{"formula": "Rb₂SnTe₃", "sg": "P-1", "xc": "r2SCAN+rVV10", "net magnetic moment [μB/formula unit]": 0.00}
{"formula": "Na₄TlI₅", "sg": "I4/m", "xc": "r2SCAN+rVV10", "net magnetic moment [μB/formula unit]": 0.00}
{"formula": "Mn₂V₃O₈", "sg": "C2/m", "xc": "HSE06", "net magnetic moment [μB/formula unit]": 0.00}
{"formula": "La2GdAs2", "sg": "R-3m", "xc": "r2SCAN", "net magnetic moment [μB/formula unit]": 0.39}